F-43m InP(110) on P21/c SrBiO3(010) | r²SCAN+rVV10 | work of separation 1.92 J/m² | shortest distance across 1.61 Å | interface dipole 0.652 eV
Nb6NiRu (I4/mmm, No. 139) | DFT-r2SCAN | electrons per atom (filled shells, Nb 4d) 4.2 | band centre from the Fermi level (filled shells, Nb 4d) -2.24 eV | electrons per atom (filled shells, Ni 3d) 8.8 | band centre from the Fermi level (filled shells, Ni 3d) -2.23 eV | electrons per atom (filled shells, Ru 4d) 7.3 | band centre from the Fermi level (filled shells, Ru 4d) -3.04 eV
Pu2RuAg (P4/mmm, No. 123) | DFT-r2SCAN | calculated band gap with spin-orbit coupling 0.00 eV
VWMo3 (Cmcm) | DFT-r2SCAN | permittivity at 633 nm (ε1) -0.75 | permittivity at 633 nm (ε2) 28
AgCuCdCl4 (Imma, No. 74) | DFT-r2SCAN | volume 22.8 Å³ per atom
Cr2MnSi (Immm) | DFT-r2SCAN | elastic constant (C44) 127 GPa | elastic constant (C55) 151 GPa | elastic constant (C66) 167 GPa
pyrite-type SiN2, (110) facet, film thickness 4.7 Å | non-SCC DFTB (tight binding) | surface energy 0.25 J/m²
KBeCrTe3 (Cmcm, No. 63) | r²SCAN+rVV10 | plasma frequency 1.19 eV | rms Fermi velocity 3.27 ×10⁵ m/s | resistivity times mean free path 122 ×10⁻¹⁶ Ω m² | lowest plasma frequency 0.19 eV | highest plasma frequency 1.59 eV | resistivity times mean free path along best axis 68.1 ×10⁻¹⁶ Ω m²
La2MgIr3As4 (P-4m2) | DFT-r2SCAN | calculated band gap 0.00 eV
La3NiGa (C2/m) | DFT-r2SCAN | width of hyperbolic range 0.00 eV | mean interband ε2 from 800 to 2500 nm 46
L12 TiRh3 | DFT-r2SCAN (remark: without LO-TO splitting) | top optical phonon 220 cm⁻¹
Rb2K2Sr3CaP4 (Fmm2, No. 42) | r²SCAN+D3(BJ) | hole mass (harmonic mean over directions) 0.940 m_e
KCm(NH2)4 (C2/c, No. 15) | DFT-r2SCAN | energy of formation -0.56 eV per atom
SrCdAgSn2 (I-4m2) | MS0 (remark: doubtful: it includes the strain energy of another functional's geometry) | energy of formation -0.44 eV per atom
yttrium orthoborate (YBO3) (Cmcm, No. 63), negative charge carriers (e⁻) | r²SCAN with spin–orbit coupling | Seebeck coefficient at 600 K (doping 1e+18 per cm³) -731 μV/K | Seebeck coefficient at 600 K (doping 1e+19 per cm³) -533 μV/K | Seebeck coefficient at 600 K (doping 1e+20 per cm³) -335 μV/K | Seebeck coefficient at 600 K (doping 1e+21 per cm³) -151 μV/K
Mg2SSe (R-3m), at 10 GPa | DFT-PBEsol | lowest optical phonon at the zone centre (negative if imaginary) 174.9 cm⁻¹ | mean lattice thermal conductivity at 300 K 13.73 W/(m K) | lattice thermal conductivity across the c axis at 300 K 13.32 W/(m K) | lattice thermal conductivity along the c axis at 300 K 14.55 W/(m K) | mean lattice thermal conductivity at 300 K with a single isotope of each element 14.53 W/(m K)